Computed values

At the DFT (r2SCAN) level, FeNbTi2 (space group P4/mmm) shows a net magnetic moment of 0.27 μB per formula unit.

According to DFT (r2SCAN), Ti3IrO (space group I4/mcm) (remark: the magnetic order is undecided) has a net magnetic moment of 0.00 μB/formula unit.

At the DFT (r2SCAN) level, GaNiSb (space group R-3m) shows a magnetic moment of 0.00 μB/formula unit.

At the r2SCAN+D3(BJ) level, CoO2 (cobalt dioxide) (space group R-3m) (remark: other calculations of this phase find no net moment) shows a total magnetic moment of 1.00 μB per formula unit.

According to r2SCAN+rVV10, SnK2Si2O7 (space group R-3) has a net magnetic moment per formula unit of 0.00 μB.

At the DFT (PBE) level, TlAuLi2 (space group Fm-3m) shows a net moment of 0.00 μB per formula unit.

At the DFT (r2SCAN) level, Au2CaO4 (space group I41/a) shows a net magnetic moment of 0.00 μB per formula unit.

According to DFT (r2SCAN), Co7Ni (space group P-6m2) has a magnetic moment of 13.14 μB/formula unit.